With r2SCAN, we obtain for MgNbB₄ (space group Pmma, #51) a total spin moment of 0.00 μB per formula unit.
Calculations on Sc₄GaAs (space group I422, #97) with r2SCAN yield a magnetic moment of 3.38 μB per formula unit.
With r2SCAN, we obtain for FeIr (space group I4₁/amd, #141) a M_tot per f.u. of 0.00 Bohr magnetons.
Calculations on ZrAl₂Si (space group I4̄m2, #119) with r2SCAN yield a total magnetic moment of 0.00 μB per formula unit.
With r2SCAN, we obtain for Rh₂HfGa (space group I4/mmm, #139) a magnetic moment of 0.00 μB/formula unit.
With r2SCAN, we obtain for CaLuRuH6 (space group F-43m) a total magnetic moment of 0.00 μB per formula unit.
Calculations on PbUF₇ (space group P1̄, #2) with r²SCAN+rVV10 yield a net moment of 1.00 μB/formula unit.
With r2SCAN, we obtain for MgZrO3 (space group R-3) a M_tot per f.u. of 0.00 Bohr magnetons.
With r2SCAN, we obtain for Hf₃HgB₄ (space group P6̄m2, #187) a net moment of 0.00 μB/formula unit.
With r2SCAN, we obtain for La2BiO2 (space group I4/mmm) a magnetic moment of 0.00 μB/formula unit.
With r2SCAN, we obtain for Y₁₀CoZn₃ (space group P6₃/mmc, #194) a total spin moment of 0.00 μB per formula unit.
With HSE06, we obtain for Pr₄Mn₃GeO₁₂ (space group P1̄, #2) (remark: 4f moments left out) a magnetic moment per formula unit of 13.0 μB.